Calculated properties

Compound	Space group	Functional	Result
Ba2LaS3	P-3m1	r²SCAN+rVV10	Bader partial charge averaged over Ba sites 1.37 e; Bader partial charge averaged over La sites 1.73 e; Bader partial charge averaged over S sites -1.49 e
Ti3Nb2Pt	Cmmm, orthorhombic	DFT (r2SCAN)	Bader partial charge averaged over Ti sites 1.05 e; Bader partial charge averaged over Nb sites -0.55 e; Bader partial charge averaged over Pt sites -2.03 e
La6Sb2As3Te	C2/m	r²SCAN+rVV10	Bader partial charge averaged over La sites 1.62 e; Bader partial charge averaged over Sb sites -1.61 e; Bader partial charge averaged over As sites -1.73 e; Bader partial charge averaged over Te sites -1.32 e
MnCu15Au4	P4/mmm, tetragonal	DFT (r2SCAN)	Bader partial charge averaged over Mn sites 0.70 e; Bader partial charge averaged over Cu sites 0.11 e; Bader partial charge averaged over Au sites -0.59 e
RbLaS2	R-3m, rhombohedral	r²SCAN+rVV10	Bader partial charge averaged over Rb sites 0.80 e; Bader partial charge averaged over La sites 1.93 e; Bader partial charge averaged over S sites -1.36 e
MgPd4Ga3	R3, rhombohedral	DFT (r2SCAN)	Bader partial charge averaged over Mg sites 1.61 e; Bader partial charge averaged over Pd sites -0.74 e; Bader partial charge averaged over Ga sites 0.45 e
AcNiZn	P-6m2, hexagonal	DFT (r2SCAN)	Bader partial charge averaged over Ac sites 1.49 e; Bader partial charge averaged over Ni sites -0.94 e; Bader partial charge averaged over Zn sites -0.55 e
La4Mg3Sn	R-3m, rhombohedral	DFT (r2SCAN)	Bader partial charge averaged over La sites 0.87 e; Bader partial charge averaged over Mg sites -0.51 e; Bader partial charge averaged over Sn sites -1.95 e
In6WO12	R-3	DFT (r2SCAN)	Bader partial charge averaged over In sites 2.00 e; Bader partial charge averaged over W sites 3.18 e; Bader partial charge averaged over O sites -1.26 e
ScHf2Pd3	P4/mmm, tetragonal	DFT (r2SCAN)	Bader partial charge averaged over Sc sites 1.58 e; Bader partial charge averaged over Hf sites 1.63 e; Bader partial charge averaged over Pd sites -1.61 e
La3AlGe	Fmmm, orthorhombic	DFT (r2SCAN)	Bader partial charge averaged over La sites 1.03 e; Bader partial charge averaged over Al sites -1.40 e; Bader partial charge averaged over Ge sites -1.70 e
TiTa4S8	P6_3/mmc, hexagonal	DFT (r2SCAN)	Bader partial charge averaged over Ti sites 1.69 e; Bader partial charge averaged over Ta sites 1.66 e; Bader partial charge averaged over S sites -1.04 e
In5Ga2Bi5	C2/m, monoclinic	r²SCAN+rVV10	Bader partial charge averaged over In sites 0.18 e; Bader partial charge averaged over Ga sites 0.05 e; Bader partial charge averaged over Bi sites -0.20 e
Na2Cu(CO3)(SO4)	P2_1/m, monoclinic	r²SCAN+U	Bader partial charge averaged over Na sites 0.91 e; Bader partial charge averaged over Cu sites 1.24 e; Bader partial charge averaged over C sites 2.37 e; Bader partial charge averaged over S sites 4.07 e; Bader partial charge averaged over O sites -1.36 e
Fe4AuAl5	P4/mmm	DFT (r2SCAN)	Bader partial charge averaged over Fe sites -1.63 e; Bader partial charge averaged over Au sites -1.61 e; Bader partial charge averaged over Al sites 1.62 e
ordered Ba0.25Sr0.25Ca0.5Te	P2/m, monoclinic	r²SCAN+rVV10	Bader partial charge averaged over Ba sites 1.38 e; Bader partial charge averaged over Sr sites 1.49 e; Bader partial charge averaged over Ca sites 1.49 e; Bader partial charge averaged over Te sites -1.46 e
Fe2CoZnN	P4/mmm, tetragonal	DFT (r2SCAN)	Bader partial charge averaged over Fe sites 0.57 e; Bader partial charge averaged over Co sites 0.32 e; Bader partial charge averaged over Zn sites 0.02 e; Bader partial charge averaged over N sites -1.48 e
rutile-type CaBr2	P42/mnm	r²SCAN+rVV10	Bader partial charge averaged over Ca sites 1.58 e; Bader partial charge averaged over Br sites -0.79 e
Ti5In4	I4/mmm, tetragonal	DFT (r2SCAN)	Bader partial charge averaged over Ti sites 0.60 e; Bader partial charge averaged over In sites -0.75 e
Ag6In2Sn	P-1, triclinic	DFT (r2SCAN)	Bader partial charge averaged over Ag sites -0.14 e; Bader partial charge averaged over In sites 0.34 e; Bader partial charge averaged over Sn sites 0.18 e
TmCuPb	P6_3mc, hexagonal	DFT (r2SCAN)	Bader partial charge averaged over Tm sites 1.55 e; Bader partial charge averaged over Cu sites -0.54 e; Bader partial charge averaged over Pb sites -1.01 e
Li6CeU2N6	P-3	DFT (r2SCAN)	Bader partial charge averaged over Li sites 0.85 e; Bader partial charge averaged over Ce sites 1.82 e; Bader partial charge averaged over U sites 2.21 e; Bader partial charge averaged over N sites -1.89 e
MgMn5O8	I-4m2	r²SCAN+U	Bader partial charge averaged over Mg sites 1.75 e; Bader partial charge averaged over Mn sites 1.75 e; Bader partial charge averaged over O sites -1.31 e
TbFe2Ge2	I4/mmm, tetragonal	DFT (r2SCAN)	Bader partial charge averaged over Tb sites 1.56 e; Bader partial charge averaged over Fe sites 0.18 e; Bader partial charge averaged over Ge sites -0.96 e